DFT results

Task: estimate the r2SCAN+rVV10 result for Co3Mn2O6(OH)4 [Cm].
Answer: unit cell volume 287.3 Å³ and number of formula units Z 2

Task: estimate the SevenNet-l3i5 (machine-learned potential) result for InAlO₃ [Pm-3m].
Answer: cell volume (5 atoms) 51.33 Å³